Calculated properties

| Crystal | Symmetry | Case | Theory | Calculated gap at face [eV] |
|---|---|---|---|---|
| Zn₃Ta₂O₈ | C2/c | (001) slab, top layer a half layer of Zn, then 2 O | r²SCAN | 4.15 |
| Bi₆IrO₁₂ | R3̄ | (101̄1) slab, top layer a half layer of BiO, then a half layer of O, a half layer of O, a half layer of BiO and BiO | r²SCAN | 0.24 |
| ordered MgTe₀.₅S₀.₅ | I4̄2d | (101) slab, top layer a half layer of Mg, then Te | r2SCAN+rVV10 | 2.68 |
| AgPb₄O₄Cl | P4/n | (110) slab, top layer Pb, then O | r2SCAN+rVV10 | 2.49 |